α-gallium germanium telluride
functional: optB88-vdW
total magnetic moment: 0.00 μB per formula unit

HfNi4As4 (Pm)
functional: r2SCAN+rVV10
total magnetic moment: 0.00 μB per formula unit

Rb2ScV3F12 (R-3m, #166)
functional: r2SCAN+U
total magnetic moment: 8.00 μB per formula unit

Fe5Pb (P-3m1, #164)
functional: SOGGA11
remark: another spin order may be lower
total magnetic moment: 11.96 μB per formula unit